[r2SCAN + spin-orbit coupling] BaTiO3 (space group P21/m), holes: thermoelectric power (TEP) at 900 K with doping of 1e+18 per cubic centimetre = 813 μV/K, thermoelectric power (TEP) at 900 K with doping of 1e+19 per cubic centimetre = 615 μV/K, thermoelectric power (TEP) at 900 K with doping of 1e+20 per cubic centimetre = 417 μV/K, thermoelectric power (TEP) at 900 K with doping of 1e+21 per cubic centimetre = 225 μV/K
[MACE-MPA-0 (machine-learned potential)] monoclinic Cu2CdSnSeTe3 (space group No. 8), +1.5% uniaxial strain along [010]: energy relative to the unstrained structure = 1.013 meV atom⁻¹, uniaxial stress (tension positive) = 0.729 GPa
[r2SCAN+rVV10] monoclinic Au2ZrTe3 (space group No. 12): energy offset between the first and second valence bands = 0.09 eV
[an optimally tuned hybrid with spin-orbit coupling] triclinic NbI5 (space group No. 2), on the r2SCAN+rVV10 structure: calculated VBM–CBM gap = 1.26 eV; vs measured: NbI5 (phase not stated): band gap = 1.0 eV